r2SCAN run on NdRhIn (space group P-62m) finished: 400–700 nm absorption cross section per volume of a sphere in water in the small-particle limit = 15 μm²/μm³, 700–1350 nm absorption cross section per volume of a sphere in water in the small-particle limit = 6.6 μm²/μm³
SevenNet-l3i5 (machine-learned potential) run on AgBa₂F₂LiTe₂ (space group P-4m2, #115), +2.25% shear deformation between [001] and [100] finished: E(ε) − E(0) = 0.745 meV atom⁻¹, shearing stress (τ) = 0.420 GPa
r2SCAN+rVV10 run on Br₂Po₂Th (space group C2/m, #12) finished: centroid of the phonon DOS = 89 cm^-1, Debye characteristic temperature from the first moment of the phonon spectrum = 170 K, widest phononic band gap = 15 cm^-1, ZPE = 16.5 meV atom⁻¹, cv at 298 K = 0.151 J g⁻¹ K⁻¹
r2SCAN run on BaPd₅ (space group P6/mmm, #191) finished: average linear thermal expansivity at room temperature = 12.6 10⁻⁶/K, mean coefficient of linear thermal expansion from 300 to 1000 K = 13.1 10⁻⁶/K, fully quasi-harmonic thermal expansion coefficient at room temperature = 13.7 10⁻⁶/K, electronic thermal expansion coefficient αel = 0.1 10⁻⁶/K, Grüneisen parameter γ at room temperature = 1.91, (∂P/∂T)_V at room temperature = 4.1 MPa/K
optPBE-vdW run on CaF2-type NiSi₂, +2.25% biaxial strain parallel to (110) finished: lowest optical phonon frequency at Γ (imaginary shown as negative) = 253.2 cm^-1
PBEsol+D3(BJ) run on Cl₂FGe (space group I4/mmm, #139) finished: computed minimum direct band gap = 1.401 eV
r2SCAN run on CdMg₅O₆ (space group C2/m, #12) finished: Froehlich coupling parameter of the electron polaron = 1.71, Eb (electron polaron) = 136 meV, electron polaron mass = 0.47 m0, hole Fröhlich coupling constant = 3.56, h⁺ polaron binding energy = 289 meV, polaron-renormalized hole effective mass = 3.6 m0
r2SCAN + SOC run on O₄PbZr (space group I4₁/a, #88), conduction electrons finished: peak relaxation-time-normalized power factor at 600 K with S at least 100 μV K⁻¹ in absolute value = 7.1 ×10¹⁰ W/(m K² s), peak relaxation-time-normalized power factor at 900 K with S at least 100 μV K⁻¹ in absolute value = 14 ×10¹⁰ W/(m K² s)
HSE06 run on GeSiS4 (space group I-4) finished: electronic dielectric constant = 4.94, n = 2.22, birefringence = 0.033, sub-bandgap reflectance = 0.144, electronic polarizability volume = 18.9 Å³ per formula unit
r2SCAN run on Al₂BaGeS₆ (space group P1, #1) finished: electron DOS mass mde = 2.8 m0, NC (300 K) = 1.2e+20 per cm³, ΔE to next CB = 0.07 eV, effective mass (holes) = 2.1 m0, hole DOS mass mdh = 3.3 m0, VB effective density of states at room temperature = 1.5e+20 per cm³
r2SCAN+U+rVV10 run on MgMnBr4 (space group P2/m) finished: net magnetic moment μ = 0.00 μB per atom
r2SCAN run on Cu₆Ge(0001) (space group R-3m, #166) finished: surface energy σ = 1.39 J m⁻²
r2SCAN+rVV10 with HSE06 band edges run on cubic LaRu₂(100) contact to cubic calcium sulfide (100) (remark: this method failed a lab check: a barrier's change between two metals on one substrate) finished: electron barrier height = 0.885 eV, hole barrier height = 2.51 eV
r2SCAN run on Al₃As₂InSb₂ (space group R3m, #160), +1.5% biaxial strain parallel to (0001) finished: lowest optical phonon frequency at Γ (imaginary shown as negative) = 42.78 cm^-1
vdW-DF-C09 run on Au₂LaNi(001) (space group Cmcm, #63), 7.5 Å thick film (remark: doubtful: it includes the strain energy of another functional's geometry) finished: surface energy σ = 1.84 J m⁻²
r2SCAN+U run on Cr₃FeMn₂O₈ (space group R-3m, #166) finished: net magnetic moment μ = 0.00 μB per atom; vs measured: MnFe0.5Cr1.5O4 (alloy, Fd-3m): saturation moment per atom 0.11 μB
PBEsol run on C₄Mo₂TaV (space group R-3m, #166) finished: volume = 10.0 Å3/atom
r2SCAN run on FeSi2 (space group Fm-3m) finished: Fe 3d PDOS at EF (states/eV/Fe atom) = 1.53, Si 3p PDOS at EF (states/eV/Si atom) = 0.27
r2SCAN and r2SCAN+rVV10 run on BBe₂F₂H₄NO₃ (space group R3, #146) finished: static εr = 5.1
HSE06 run on B20 CrGe (space group P2₁3, #198), [111] axis strained uniaxially by -1.5% finished: volume = 13.8 Å3/atom
PBE+D3 run on B₆Eu (space group Pm-3m, #221) finished: spin moment per Eu atom = 6.65 μ_B
r2SCAN+U run on Cr₂O₁₁P₃ (space group C2/c, #15), 600 K finished: lattice component of thermal conductivity (κl) = 2.7 W/(m K), isotopically pure lattice thermal conductivity = 2.7 W/(m K), lattice thermal conductivity at a grain size of 100 nm = 2.2 W/(m K), lattice thermal diffusivity (D_lat) = 0.90 mm²/s, CV = 2.98 MJ/(m³ K), heat-capacity-weighted anharmonic phonon linewidth as a percentage of frequency = 3.6
r2SCAN+rVV10 run on GeILa (space group P-3m1, #164) finished: 400–700 nm absorption cross section per volume of a sphere in water in the small-particle limit = 22 μm²/μm³, 700–1350 nm absorption cross section per volume of a sphere in water in the small-particle limit = 7.5 μm²/μm³
r2SCAN run on β-B₄LaO₁₂Sc₃ (space group R32, #155) finished: energy offset between the first and second valence bands = 0.33 eV